First-principles data

At the r2SCAN+rVV10 with HSE06 band edges level, the GeTe(110) [Fm-3m]/InOF(101) [Fddd] heterojunction shows a VBM of GeTe relative to InOF of 3.75 eV and a CBM of GeTe relative to InOF of 0.89 eV. At the r2SCAN level, YScPtPd (space group F-43m, no. 216) shows a density of states within about 0.2 eV of the Fermi energy of 0.558 states/eV per atom and an avg. Fermi velocity v_F of 6.507 10⁵ m/s. At the r2SCAN level, YCoIrSi2 (space group I-4m2, no. 119) shows an intensity reflection coefficient at 450 nm of 45 %, an intensity reflection coefficient at 550 nm of 41 %, an intensity reflection coefficient at 633 nm of 54 % and an intensity reflection coefficient at 650 nm of 55 %. At the r2SCAN + spin-orbit coupling level, Mn2Fe4Ga2C (space group P4/mmm, no. 123) shows a spin magnetization of 1.77 T.